Simulation summary

BiGaO₃ (space group R3c) / r²SCANh / net magnetic moment: 0.00 μB/formula unit
W₃₁Cd (space group Fm3̄m) / DFT (LDA) / net magnetic moment: 0.00 μB/formula unit
Hg₄BeSe₅ (space group I4̄) / DFT-HSE06 / net magnetic moment: 0.00 μB/formula unit
CeAgCd₂ (space group Fm3̄m) / HISS (remark: other calculations of this phase find no net moment) / net magnetic moment: 1.05 μB/formula unit